Simulation summary

With r2SCAN+rVV10, we obtain for KPuBr5 (C2/c) an energy above hull of 63 meV/atom, a cohesive energy of 3.39 eV/atom, a density of 4.68 g/cm³ and a formation energy with spin-orbit coupling of -1.680 eV/atom.
With r2SCAN meta-GGA, we obtain for BaAgB3S6 (Cc) an energy above hull of 0.0 meV/atom, a cohesive energy of 4.62 eV/atom and a density of 3.11 g/cm³.
With r2SCAN meta-GGA, we obtain for YB12H12 (C2/c) an energy above hull of 0.0 meV/atom, a cohesive energy of 4.55 eV/atom and a density of 1.49 g/cm³.
With r2SCAN+rVV10, we obtain for C5H7N3O2S (P2_1/c) an energy above hull of 177 meV/atom, a cohesive energy of 4.64 eV/atom and a density of 1.63 g/cm³.
Calculations on Tl2SnCl2F2 (I4/mmm) with r2SCAN+rVV10 yield an energy above hull of 92 meV/atom, a cohesive energy of 3.45 eV/atom, a density of 6.12 g/cm³ and a formation energy with spin-orbit coupling of -1.592 eV/atom.
With r2SCAN meta-GGA, we obtain for SrMgGe (Pnma) an energy above hull of 11 meV/atom, a cohesive energy of 3.09 eV/atom and a density of 3.96 g/cm³.
Calculations on MoN2F5 (Immm) with r2SCAN+U+rVV10 yield an energy above hull of 50 meV/atom and a density of 2.83 g/cm³.
Calculations on KSeO3F (P-3m1) with r2SCAN meta-GGA yield an energy above hull of 22 meV/atom, a cohesive energy of 3.53 eV/atom and a density of 2.47 g/cm³.
Calculations on UIrSn (P-62m) with r2SCAN meta-GGA yield an energy above hull of 0.0 meV/atom, a cohesive energy of 5.95 eV/atom, a density of 14.16 g/cm³ and a formation energy with spin-orbit coupling of -0.675 eV/atom.
With r2SCAN+rVV10, we obtain for C15HF11N2O2 (Cmc21) an energy above hull of 305 meV/atom, a cohesive energy of 5.38 eV/atom and a density of 2.08 g/cm³.
Calculations on Ag5Zn2F12 (C2/m) with r2SCAN meta-GGA yield an energy above hull of 32 meV/atom, a cohesive energy of 3.13 eV/atom and a density of 5.62 g/cm³.
With r2SCAN+U, we obtain for Y2CrTiO6 (P21/c) an energy above hull of 24 meV/atom and a density of 5.50 g/cm³.
Calculations on NaAuPaTe3 (P21/m) with r2SCAN+rVV10 yield an energy above hull of 42 meV/atom, a cohesive energy of 4.05 eV/atom, a density of 7.56 g/cm³ and a formation energy with spin-orbit coupling of -0.826 eV/atom.
With r2SCAN+rVV10, we obtain for Rb2PtBrCl3 (Amm2) an energy above hull of 35 meV/atom, a cohesive energy of 3.42 eV/atom, a density of 4.07 g/cm³ and a formation energy with spin-orbit coupling of -1.529 eV/atom.
With r2SCAN meta-GGA, we obtain for Cs3MnO3 (P-1) an energy above hull of 0.0 meV/atom, a cohesive energy of 3.62 eV/atom and a density of 5.05 g/cm³.
With r2SCAN+rVV10, we obtain for CsKLi2Se2 (P4mm) an energy above hull of 19 meV/atom, a cohesive energy of 3.12 eV/atom and a density of 3.55 g/cm³.
With r2SCAN meta-GGA, we obtain for Tl2InPu3O12 (C2) an energy above hull of 139 meV/atom, a cohesive energy of 4.93 eV/atom, a density of 7.24 g/cm³ and a formation energy with spin-orbit coupling of -2.193 eV/atom.
With r2SCAN meta-GGA, we obtain for AcMgTcO6 (P312) an energy above hull of 50 meV/atom, a cohesive energy of 5.60 eV/atom, a density of 5.96 g/cm³ and a formation energy with spin-orbit coupling of -2.430 eV/atom.
With r2SCAN+rVV10, we obtain for Rb2NpPuBr8 (P-1) an energy above hull of 80 meV/atom, a cohesive energy of 3.77 eV/atom, a density of 4.72 g/cm³ and a formation energy with spin-orbit coupling of -1.890 eV/atom.
With r2SCAN meta-GGA, we obtain for Cs2RbCoH6 (Fm-3m) an energy above hull of 0.0 meV/atom, a cohesive energy of 2.36 eV/atom and a density of 4.10 g/cm³.
Calculations on C16H18N4Na2O12V2 (P-1) with r2SCAN+rVV10 yield an energy above hull of 192 meV/atom, a cohesive energy of 4.99 eV/atom and a density of 1.88 g/cm³.
With r2SCAN meta-GGA, we obtain for NaMgCoH6 (F-43m) an energy above hull of 0.0 meV/atom, a cohesive energy of 2.69 eV/atom and a density of 2.64 g/cm³.
With r2SCAN+rVV10, we obtain for FrLiMnSe2 (I-4m2) an energy above hull of 0.0 meV/atom, a density of 5.44 g/cm³ and a formation energy with spin-orbit coupling of -1.318 eV/atom.
Calculations on K2CoCl2F2 (C2/m) with r2SCAN+U yield an energy above hull of 40 meV/atom and a density of 2.83 g/cm³.
Calculations on CsCaCuBr4 (P2_1/m) with r2SCAN+rVV10 yield an energy above hull of 37 meV/atom, a cohesive energy of 3.54 eV/atom and a density of 4.28 g/cm³.
Experiment gives IrAsSe (pyrite-type derivative) a density of 10.97 g/cm³ (298 K, X-ray density). With r2SCAN meta-GGA, we obtain for IrAsSe (P2_13) an energy above hull of 8 meV/atom, a cohesive energy of 4.78 eV/atom, a density of 10.79 g/cm³ and a formation energy with spin-orbit coupling of -0.599 eV/atom.
With r2SCAN+rVV10, we obtain for YAgSnCl6 (P-31c) an energy above hull of 37 meV/atom, a cohesive energy of 3.82 eV/atom, a density of 3.56 g/cm³ and a formation energy with spin-orbit coupling of -1.716 eV/atom.
With r2SCAN meta-GGA, we obtain for YbAcON (Pca2_1) (remark: One compound that might be among its lowest competing phases, YbAc9 (structure by analogy, space group Amm2, with 20 atoms in its primitive cell), went uncalculated, so the energy above the hull may be too low) an energy above hull of 111 meV/atom.
Calculations on K2LiNp3S8 (P1) with r2SCAN+rVV10 yield an energy above hull of 106 meV/atom, a cohesive energy of 4.68 eV/atom, a density of 4.17 g/cm³ and a formation energy with spin-orbit coupling of -1.628 eV/atom.
With r2SCAN+rVV10, we obtain for NH4BeF3 (P2_1/c) an energy above hull of 0.0 meV/atom, a cohesive energy of 4.14 eV/atom and a density of 1.76 g/cm³.
Calculations on Bi2MgMnS4Cl2 (C2/m) with r2SCAN meta-GGA yield an energy above hull of 4 meV/atom, a cohesive energy of 3.47 eV/atom, a density of 5.06 g/cm³ and a formation energy with spin-orbit coupling of -1.022 eV/atom.
Calculations on BaH2P2O6·2H2O (C2221) with r2SCAN meta-GGA yield an energy above hull of 49 meV/atom, a cohesive energy of 4.47 eV/atom and a density of 3.03 g/cm³.